Computed values

C16H14F3NO3 (No. 2) was studied in r2SCAN+rVV10, where its electron mass (along a) equals 1.3 m_e.

Cs2Cr2USe6 (No. 12) was studied in r2SCAN+rVV10, where its electron mass (along b) equals 0.88 m_e and its electron mass (along a) equals 1.1 m_e.

Within r²SCAN, Na3Y2ScS6 (C2/m) is found to have an electron mass (along b) of 0.57 m_e, an electron mass (at 9° from the normal to the bc plane) of 0.64 m_e and an electron mass (at 9° from c) of 0.92 m_e.

Zn3MnO4 (No. 121) was studied in r2SCAN+U, where its electron mass (in the ab plane) equals 0.22 m_e and its electron mass (along c) equals 0.23 m_e.

Within r2SCAN+rVV10, CsPbDyI6 (P312) is found to have an electron mass (in the ab plane) of 2.2 m_e and an electron mass (along c) of 18 m_e.

Within r2SCAN+rVV10, C7H5O2I (P21) is found to have an electron mass (along b) of 3.5 m_e and an electron mass (along a) of 4.4 m_e.

Within r2SCAN+rVV10, KTlGa2Br8 (No. 148) is found to have an electron mass (in the ab plane) of 0.53 m_e and an electron mass (along c) of 2.0 m_e.

Within r²SCAN, Rb2KHg2F7 (No. 139) is found to have an electron mass (in the ab plane) of 0.49 m_e and an electron mass (along c) of 0.74 m_e.

Within r2SCAN+rVV10, K2SrAsS4 (No. 1) is found to have an electron mass (at 9° from [011]) of 0.76 m_e, an electron mass (at 22° from [10−1]) of 2.1 m_e and an electron mass (at 12° from [1−11]) of 9.7 m_e.

Ga11O15N (No. 1) was studied in r²SCAN, where its electron mass (at 26° from b) equals 0.27 m_e and its electron mass (across that direction) equals 0.26 m_e.

C8H12CuN2O8S2 (No. 14) was studied in r2SCAN+rVV10, where its electron mass (at 2° from a) equals 17 m_e and its electron mass (along b) equals 19 m_e.

Within r2SCAN+rVV10, BiCdO2Br (No. 11) is found to have an electron mass (along a) of 0.39 m_e, an electron mass (normal to the ab plane) of 0.54 m_e and an electron mass (along b) of 0.90 m_e.

NaInI2 (No. 160) was studied in r2SCAN+rVV10, where its electron mass (in the ab plane) equals 0.70 m_e and its electron mass (along c) equals 1.4 m_e.

Within r2SCAN+rVV10, C8H20N10Ni (No. 14) is found to have an electron mass (at 4° from the normal to the ab plane) of 21 m_e.

LaSbO4 (P21/c) was studied in r²SCAN, where its electron mass (along b) equals 0.53 m_e, its electron mass (at 5° from the normal to the ab plane) equals 0.58 m_e and its electron mass (at 5° from a) equals 1.1 m_e.

Within r²SCAN, NdCuMgSe3 (No. 11) is found to have an electron mass (along a) of 0.31 m_e, an electron mass (along b) of 0.39 m_e and an electron mass (normal to the ab plane) of 1.2 m_e.